Formula	Symmetry	Functional	Remark	Result
tetragonal Y₃S₄	I4/mmm, no. 139	r2SCAN meta-GGA	-	energy above hull 37 meV/atom; cohesive energy 5.80 eV/atom; states at Fermi level 0.23 per eV per atom; unenhanced Sommerfeld coefficient 3.85 mJ/(mol K²); density 3.95 g/cm³
Er3Pd7P4	C2/m	r2SCAN meta-GGA	-	energy above hull 7 meV/atom; states at Fermi level 0.55 per eV per atom; unenhanced Sommerfeld coefficient 18.2 mJ/(mol K²); density 9.96 g/cm³
amorphous hafnium aluminum silicon oxide (Hf₀.₄₈Al₀.₂₈Si₀.₂₄O₁.₈₆)	-	r2SCAN+rVV10	a learned potential made the glass	vibrational entropy at 300 K 2.02 k_B per atom; zero-point energy 82.7 meV/atom
Ni2V2Se3S3	Pm	PBEsol+DMFT	-	electronic heat capacity coefficient γ 19.81 mJ/(mol K²)
Ba2AgAl	P21/m	r2SCAN meta-GGA	-	energy above hull 44 meV/atom; cohesive energy 2.85 eV/atom; states at Fermi level 0.48 per eV per atom; unenhanced Sommerfeld coefficient 4.52 mJ/(mol K²); density 4.59 g/cm³
orthorhombic Ag₃GeF₆	Pnnm, no. 58	r2SCAN meta-GGA	-	energy above hull 97 meV/atom; cohesive energy 3.53 eV/atom; states at Fermi level 0.20 per eV per atom; unenhanced Sommerfeld coefficient 4.7 mJ/(mol K²); density 6.18 g/cm³
amorphous hafnium silicon aluminum oxide (Hf₀.₄Si₀.₃₇Al₀.₂₃O₁.₈₈₅)	-	r2SCAN+rVV10	a learned potential made the glass	vibrational entropy at 300 K 2.00 k_B per atom; zero-point energy 86.3 meV/atom
orthorhombic CoNi₃Cu₃	Imm2, no. 44	PBEsol+DMFT	-	electronic heat capacity coefficient γ 95.48 mJ/(mol K²)
trigonal Li₃GdP₂	P3̄m1, no. 164	r2SCAN meta-GGA	-	vibrational entropy (50 K) 9.0 J/(mol K); vibrational entropy (100 K) 35.4 J/(mol K); vibrational entropy (200 K) 94.2 J/(mol K); vibrational entropy (298 K) 141.6 J/(mol K); vibrational entropy (600 K) 237.6 J/(mol K); vibrational entropy (1000 K) 312.0 J/(mol K)
amorphous Ni75Cu17Si8	-	r2SCAN meta-GGA	a learned potential made the glass; some cells are partly ordered	vibrational entropy at 300 K 3.58 k_B per atom; zero-point energy 37.5 meV/atom
amorphous Si66Ba18Al16 oxynitride with 59% N	-	r2SCAN+rVV10	a learned potential made the glass	vibrational entropy at 300 K 1.76 k_B per atom; zero-point energy 96.7 meV/atom
hexagonal SrPd₂Zn₃	P6/mmm, no. 191	r2SCAN+rVV10, harmonic, at constant volume	-	harmonic heat capacity at 298 K by r2SCAN 144.6 J/(mol K)
orthorhombic calcium peroxide (CaO2)	Immm, no. 71	r2SCAN meta-GGA	-	isochoric heat capacity (50 K) 6.3 J/(mol K); isochoric heat capacity (100 K) 25.8 J/(mol K); isochoric heat capacity (200 K) 50.4 J/(mol K); isochoric heat capacity (298 K) 60.0 J/(mol K); isochoric heat capacity (600 K) 69.9 J/(mol K); isochoric heat capacity (1000 K) 72.9 J/(mol K)
orthorhombic PdAg₃	Pmmn, no. 59	r2SCAN meta-GGA	-	energy above hull 10 meV/atom; cohesive energy 3.24 eV/atom; states at Fermi level 0.25 per eV per atom; unenhanced Sommerfeld coefficient 2.32 mJ/(mol K²); density 10.73 g/cm³
cubic BaAuGa	P2₁3, no. 198	r2SCAN meta-GGA	-	vibrational entropy (50 K) 29.7 J/(mol K); vibrational entropy (100 K) 66.6 J/(mol K); vibrational entropy (200 K) 113.1 J/(mol K); vibrational entropy (298 K) 141.9 J/(mol K); vibrational entropy (600 K) 193.5 J/(mol K); vibrational entropy (1000 K) 231.6 J/(mol K)
MgAg2ZnIn	P3m1	r2SCAN meta-GGA	-	energy above hull 46 meV/atom; cohesive energy 2.35 eV/atom; states at Fermi level 0.25 per eV per atom; unenhanced Sommerfeld coefficient 2.90 mJ/(mol K²); density 7.12 g/cm³